Q: What does r2SCAN meta-GGA give for Ba2CaC6O6N6 (space group R-3)?
A: The gap slope with pressure is 0.3 meV/GPa, the computed gap slope with log volume is -0.02 eV, the computed least direct gap slope with log volume is 0.00 eV and the hydrostatic bulk modulus is 49.4 GPa.

Q: What does r2SCAN meta-GGA give for WCr$_4$Ir (space group F$\bar{4}$3m)?
A: The interband ε2 (3 eV) is 20 and the interband ε2 (5 eV) is 19.

Task: estimate the r2SCAN meta-GGA result for KAu(IO3)4 (space group C2) (at 300 K).
Answer: frequency below which heat is carried in 100 nm grains (50%) 32 cm-1 and frequency below which heat is carried in 100 nm grains (90%) 262 cm-1

Task: estimate the r2SCAN+rVV10 shifted to the HSE06 gap result for Cs$_3$Rb$_2$Cl$_3$F$_2$ (space group I4/mmm).
Answer: refractive index at long wavelengths 1.53, electronic permittivity 2.34, refractive index at 589 nm 1.55, birefringence at long wavelengths 0.005, birefringence at 589 nm 0.005 and Abbe number 50